Simulation summary

crystal & symmetry & system & functional & remark & result \\
\hline
Y$_{3}$Sb$_{2}$As & P$\bar{3}$m1, #164 & - & r2SCAN+rVV10 & - & electrons per atom (filled shells, Y 4d) 2.0; electrons per atom (filled shells, Sb 5s) 1.5; band centre from the Fermi level (filled shells, Sb 5s) -9.06 eV; electrons per atom (filled shells, Sb 5p) 3.9; band centre from the Fermi level (filled shells, Sb 5p) -2.17 eV; electrons per atom (filled shells, As 4s) 1.5 \\
KH$_{2}$SI & Pmma, #51 & - & r2SCAN+rVV10 & - & energy above hull 37 meV/atom; cohesive energy 2.77 eV/atom; density 2.26 g/cm³; formation energy with spin-orbit coupling -0.740 eV/atom \\
luzonite-type InGa$_{3}$P$_{4}$ & - & Mg atom occupying an In lattice site & DD-RSH-CAM & - & transition level above valence band (0/-1) 0.06 eV; transition level below conduction band (0/-1) 2.09 eV \\
CeBrCl$_{3}$ & C2/m, #12 & - & r2SCAN+rVV10 & - & hole mass (at 9° from c) 0.64 m_e; hole mass (at 9° from the normal to the bc plane) 2.3 m_e; hole mass (along b) 2.5 m_e \\
HfTiC & Pmmn & - & DFT-r2SCAN & - & volume 14.8 Å³ per atom \\
scandium indium selenide (Sc$_{2}$InSe) & R3m, #160 & - & DFT-r2SCAN & - & reflectance (450 nm) 41 %; reflectance (550 nm) 49 %; reflectance (633 nm) 51 %; reflectance (650 nm) 51 % \\
non-crystalline Al$_{28.57}$Mg$_{14.29}$O$_{57.14}$ (at.%) & - & Ag interstitial, mean value for the sites sampled & DFT-HSE06 & this method missed its lab check; a learned potential made the glass; only 2 of 6 sites gave a value & vertical level above valence band (charge +2 to +3) -1.27 eV; vertical level below conduction band (charge +2 to +3) 6.51 eV \\
Hf-Cu-Bi compound HfCuBi & I4/mmm, #139 & - & r2SCAN+rVV10 & - & field gradient Vzz (Hf) 5.60 ×10²¹ V/m²; field gradient's asymmetry (Hf) 0.00; quadrupole coupling size (Hf) 457 MHz; highest NQR line (Hf) 97.9 MHz; field gradient Vzz (Cu) 0.95 ×10²¹ V/m²; field gradient's asymmetry (Cu) 0.00 \\
Ti-V-Ga compound TiV$_{6}$Ga & Amm2, #38 & - & DFT-r2SCAN & - & magnetic moment 0.00 μB per atom \\
Sc-Mg-Rh-Al compound ScMgRh$_{4}$Al$_{2}$ & P4/mmm, #123 & - & DFT-r2SCAN & - & permittivity at 633 nm (ε2) 21 \\
Co-Pt-Cu compound CoPt$_{2}$Cu & R$\bar{3}$m, #166 & - & DFT-r2SCAN & - & electrons per atom (filled shells, Co 3d) 7.7; band centre from the Fermi level (filled shells, Co 3d) -2.56 eV; electrons per atom (filled shells, Pt 5d) 9.0; band centre from the Fermi level (filled shells, Pt 5d) -3.84 eV; electrons per atom (filled shells, Cu 3d) 9.8; band centre from the Fermi level (filled shells, Cu 3d) -2.58 eV \\
Zn$_{2}$AsI & I$\bar{4}$2d, #122 & - & strained cells' levels (r2SCAN, without spin-orbit coupling) & - & holes' deformation potential 2.2 eV \\
LuGeTe$_{3}$ & P$\bar{3}$1m, #162 & - & r2SCAN+rVV10 & - & quadrupole coupling size (Ge) 23.1 MHz; highest NQR line (Ge) 3.85 MHz; field gradient Vzz (Te) 47.4 ×10²¹ V/m²; field gradient's asymmetry (Te) 0.05 \\
lutetium ruthenium boride (LuRu$_{3}$B) & Pm$\bar{3}$m, #221 & - & DFT (LDA) & - & volume 13.8 Å³ per atom \\
P$\bar{3}$m1 PtS$_{2}$(0001)/R$\bar{3}$m GeSb$_{2}$Te$_{4}$(0001) junction & - & - & r2SCAN+rVV10 & - & work of separation 0.285 J/m²; shortest distance across 3.42 Å; interface dipole 0.524 eV \\
amorphous Hf58La34Sr8 oxide & - & - & r2SCAN+rVV10 & a learned potential made the glass & density 7.79 g/cm³ \\